r2SCAN+rVV10 gives monoclinic Rb12O5F2 (C2/m) a CBM effective mass of 0.41 m0.
r2SCAN+rVV10 predicts that monoclinic Na4PbGe2Te6 (C2) has a CBM effective mass of 0.51 m0.
r2SCAN+rVV10 gives triclinic SrMo2O5(SeO3)2 (P-1) a CBM effective mass of 6.70 m0.
PBEsol gives triclinic RbMgAsBr5Cl (P1) a CBM effective mass of 1.38 m0.
r2SCAN+rVV10 gives tetragonal Cd2TeSe (P-4m2) a CBM effective mass of 0.10 m0.
r²SCAN predicts that tetragonal Ba2NpO4 (I4/mmm) has a CBM effective mass of 1.20 m0.
r2SCAN+rVV10 predicts that hexagonal W3MoTe2Se6 (P-6m2) has a CBM effective mass of 0.77 m0.
r²SCAN predicts that CaV2O6 (C2/m) (-1.5% uniaxial strain along [010]) (remark: doubtful) has a CBM effective mass of 5.74 m0.